Simulation summary

1. LiOsWO6 [Pbcn]: r2SCAN+rVV10 unit cell volume (Z = 4) 383.0 Å³